DFT results

When Y2CoAl6 [Fm-3m] is calculated with DFT (PBE), the unit cell volume is 656.6 Å³ and the number of atoms in the cell is 36.